First-principles data

MgCs₂Cl₄ (space group Pnma)
functional: r²SCAN+rVV10
Cv (T = 50 K): 93.1 J/(mol K)
Cv (T = 100 K): 130.2 J/(mol K)
Cv (T = 200 K): 156.1 J/(mol K)
Cv (T = 298 K): 165.2 J/(mol K)
Cv (T = 600 K): 172.2 J/(mol K)
Cv (T = 1000 K): 173.6 J/(mol K)

Zr₃P₂ (space group Pnma)
functional: r²SCAN
energy above the ground-state hull: 0.0 meV atom⁻¹
cohesive energy: 6.16 eV per atom
density of states at the Fermi energy: 0.47 per eV per atom
band-structure Sommerfeld coefficient γ_band: 5.60 mJ/(mol K²)
theoretical density: 5.94 g cm⁻³